Computed values

At the AM05 level, Ti₂WB₆ [R3̄m, #166] shows a unit cell volume (hexagonal axes) of 226.2 Å³ and a number of formula units Z of 3. According to vdW-DF-cx, Sc₂NH₂ [R3̄m, #166] has a unit cell volume (hexagonal axes) of 173.8 Å³ and a number of formula units Z of 3. At the rVV10 level, Hf3Zr2S4Se6 [Cm] shows a unit cell volume of 742.5 Å³ and a number of atoms in the cell of 30. According to DFT-r2SCAN, HfNbO₄ [P2₁/c, #14] has a unit cell volume (12 atoms) of 146.6 Å³. According to DFT-PBE, Ti₃AlB₂ [P6₃/mmc, #194] has a unit cell volume of 166.7 Å³ and a number of formula units Z of 2. According to DFT-HSE06, Al₄Ti₃O₁₂ [R3̄, #148] has a unit cell volume (hexagonal axes) of 528.6 Å³, a number of formula units Z of 3 and a volume per atom of 9.273 Å³. According to DFT-HSE06, Y₂Sc₂AlN₅ [Immm, #71] has a unit cell volume (Z = 2) of 243.6 Å³ and a volume per atom of 12.18 Å³. According to DFT-r2SCAN, CaIn3Ge4 [I-4m2] has a unit cell volume (Z = 2) of 437.6 Å³. At the DFT-r2SCAN level, NbVSi₄ [P2, #3] shows a unit cell volume (Z = 3) of 244.8 Å³. At the DFT-PBEsol level, SrCaAu₂P₂ [P3̄m1, #164] shows a unit cell volume of 127.7 Å³ and a number of formula units Z of 1. At the PET-OMat-S (machine-learned potential) level, low quartz (SiO₂) shows a unit cell volume of 119.7 Å³ and a number of formula units Z of 3. At the HISS level, AlRhNiZn [Imm2, #44] shows a unit cell volume (8 atoms) of 99.13 Å³ and a volume per atom of 12.39 Å³. At the DFT-PBE level, Mg₃ZnO₄ [Pm3̄m, #221] shows a unit cell volume of 78.00 Å³ and a number of formula units Z of 1. At the DFT-r2SCAN level, GaAlI4 [P212121] shows a unit cell volume of 1054 Å³ and a number of formula units Z of 4. According to PET-OMat-S (machine-learned potential), Hf₃V₂CN₄ [R3m, #160] has a unit cell volume (hexagonal axes, Z = 3) of 323.1 Å³ and a volume per atom of 10.77 Å³. According to PET-OMat-S (machine-learned potential), InGaTe₂ [I222, #23] has a unit cell volume of 500.5 Å³ and a number of formula units Z of 4.